Task: estimate the r2SCAN+SOC result for Nb4Rh4Sn3Sb (P-43m, No. 215) (+1% biaxial strain in the (111) plane, other dimensions held).
Answer: N(E) within ~0.4 eV of EF 0.889 states/eV per atom, E(ε) − E(0) 4.586 meV/atom and average in-plane stress (σxx + σyy)/2 (tensile > 0) 3.632 GPa

Q: What does DFT (PBEsol) give for RuPdGa2 (Cmmm, No. 65)?
A: The N(E) within ~0.4 eV of EF is 0.293 states/eV per atom.

Experimentally, Ag (Fm-3m) has a plasma energy of 9.2 eV (Drude plasma energy) and a plasma energy of 9 eV. Experimentally, Ag (phase not stated) has a plasma energy of 9.01 eV (Drude fit to measurements, epsilon infinity taken as 1).
Q: What does DFT (r2SCAN) give for hcp Ag (P63/mmc)?
A: The N(E) within ~0.4 eV of EF is 0.265 states/eV per atom, the maximum zone-centre phonon frequency ω_max of the modelled cell is 166.6 cm^-1, the orientationally averaged unscreened plasma frequency is 9.225 eV, the Drude plasma frequency for light polarized in the basal plane is 9.210 eV, the intraband plasma energy for polarisation parallel to the c axis is 9.255 eV and the mean ρ0 × λ over crystal directions is 8.470 10⁻¹⁶ Ω m².

Task: estimate the hybrid DFT (HSE06) result for a S_{Te} center in Hf3Te (P1, No. 1) (1 in 8).
Answer: N(E) within ~0.4 eV of EF 0.471 states/eV per atom

Task: estimate the DFT (r2SCAN) result for a Pb_{V} center in tetragonal ZnV2O4 (1 in 8).
Answer: N(E) within ~0.4 eV of EF 0.410 states/eV per atom, spin polarisation of the electronic states near the Fermi level -23.21 %, net μ_spin per cell 0.448 μB and maximum local spin moment 1.762 μB

Q: What does r2SCAN+D3(BJ)-ATM give for a V_{S}^{0} center in Hf4ZnN2S (P-6m2, No. 187) (32-atom cell)?
A: The N(E) within ~0.4 eV of EF is 0.318 states/eV per atom.

Task: estimate the DFT (PBEsol) result for SrCdCu4O6 (Pmm2) (+2.4% biaxial strain in the (001) plane).
Answer: N(E) within ~0.4 eV of EF 0.308 states/eV per atom, E(ε) − E(0) 9.699 meV/atom and average in-plane stress (σxx + σyy)/2 (tensile > 0) 5.320 GPa

Task: estimate the r2SCAN+SOC result for Pd5Ag (P4/mmm, No. 123).
Answer: N(E) within ~0.4 eV of EF 1.306 states/eV per atom

Q: What does DFT-LDA give for a Sb_{V} center in TiAl3-type VPt3 (1 in 8)?
A: The N(E) within ~0.4 eV of EF is 0.925 states/eV per atom, the spin polarisation of the electronic states near the Fermi level is 12.87 %, the net μ_spin per cell is 2.927 μB and the maximum local spin moment is 0.789 μB.

Task: estimate the DFT-LDA result for ZrNb2MoS8 (P3m1, No. 156).
Answer: N(E) within ~0.4 eV of EF 0.465 states/eV per atom and maximum local spin moment 0.000 μB

Q: What does hybrid DFT (HSE06) give for Ru2TaVO8 (Imm2, No. 44) (-1.2% biaxial strain in the (010) plane)?
A: The N(E) within ~0.4 eV of EF is 0.309 states/eV per atom.

Q: What does DFT (PBEsol) give for Cr3Te2Se2 (C2/m, No. 12) (spins alternating (010) planes)?
A: The N(E) within ~0.4 eV of EF is 0.532 states/eV per atom, the maximum local spin moment is 2.861 μB and the energy relative to the FM-initialized state is -65.13 meV per Cr atom.